DFT results

r2SCAN+rVV10 shifted to the HSE06 gap run on gallium selenide (GaSe) (C2/m) finished: refractive index at long wavelengths = 2.69, electronic permittivity = 7.22, refractive index at 589 nm = 2.94, birefringence at long wavelengths = 0.069, birefringence at 589 nm = 0.125, onset of direct absorption at 1 per μm = 2.33 eV [measured: GaSe (phase not stated): refractive index 2.94 (at 589 nm), electronic permittivity 7.443 (high frequency), size of the birefringence 0.35 (at 1000 nm, approximate value)]
r2SCAN shifted to the HSE06 gap run on Rb2NaTiOF5 (I4mm) finished: refractive index at long wavelengths = 1.55, electronic permittivity = 2.40, refractive index at 589 nm = 1.56, birefringence at long wavelengths = 0.124, birefringence at 589 nm = 0.136, Abbe number = 57
r2SCAN+rVV10 shifted to the HSE06 gap run on stibnite-type bismuth sulfide finished: refractive index at long wavelengths = 3.43, electronic permittivity = 11.7, refractive index at 589 nm = 4.15, birefringence at long wavelengths = 0.284, birefringence at 589 nm = 0.537, onset of direct absorption at 1 per μm = 2.17 eV [measured: electronic permittivity 10.9 (orthorhombic)]
r2SCAN shifted to the HSE06 gap run on Li8CeSe6 (R-3) finished: refractive index at long wavelengths = 2.29, electronic permittivity = 5.27, refractive index at 589 nm = 2.58, birefringence at long wavelengths = 0.037, birefringence at 589 nm = 0.061, onset of direct absorption at 1 per μm = 2.41 eV
r2SCAN+rVV10 shifted to the HSE06 gap run on PrH2Cl (R-3m) finished: refractive index at long wavelengths = 2.17, electronic permittivity = 4.72, refractive index at 589 nm = 2.31, birefringence at long wavelengths = 0.201, birefringence at 589 nm = 0.299, onset of direct absorption at 1 per μm = 2.72 eV
r2SCAN+rVV10 shifted to the HSE06 gap run on NaInThBr6 (P-31c) finished: refractive index at long wavelengths = 1.90, electronic permittivity = 3.60, refractive index at 589 nm = 1.96, birefringence at long wavelengths = 0.002, birefringence at 589 nm = 0.001, Abbe number = 19
r2SCAN shifted to the HSE06 gap run on low-barium disilicate finished: refractive index at long wavelengths = 1.61, electronic permittivity = 2.58, refractive index at 589 nm = 1.62, birefringence at long wavelengths = 0.023, birefringence at 589 nm = 0.023, Abbe number = 71 [measured: refractive index 1.617 (sanbornite (β, orthorhombic), at 589 nm, single value for biaxial crystal)]
r2SCAN+rVV10 shifted to the HSE06 gap run on AgP15 (P-1) finished: refractive index at long wavelengths = 3.21, electronic permittivity = 10.3, refractive index at 589 nm = 3.85, birefringence at long wavelengths = 0.385, birefringence at 589 nm = 0.766, onset of direct absorption at 1 per μm = 1.97 eV
r2SCAN+rVV10 shifted to the HSE06 gap run on C2H7N (P2_1/c) finished: refractive index at long wavelengths = 1.56, electronic permittivity = 2.43, refractive index at 589 nm = 1.57, birefringence at long wavelengths = 0.012, birefringence at 589 nm = 0.013, Abbe number = 68
r2SCAN+rVV10 shifted to the HSE06 gap run on C6H14ClNO (P2_1) finished: refractive index at long wavelengths = 1.58, electronic permittivity = 2.50, refractive index at 589 nm = 1.60, birefringence at long wavelengths = 0.030, birefringence at 589 nm = 0.031, Abbe number = 65
r2SCAN shifted to the HSE06 gap run on Ra2InTaO6 (Fm-3m) finished: refractive index at long wavelengths = 2.05, electronic permittivity = 4.19, refractive index at 589 nm = 2.09, Abbe number = 39, onset of direct absorption at 1 per μm = 5.94 eV, theoretical onset above band gap = 0.29 eV
r2SCAN+rVV10 shifted to the HSE06 gap run on (N2H6)2(N2H5)2(P6O18) (P-1) finished: refractive index at long wavelengths = 1.54, electronic permittivity = 2.38, refractive index at 589 nm = 1.55, birefringence at long wavelengths = 0.012, birefringence at 589 nm = 0.012, Abbe number = 83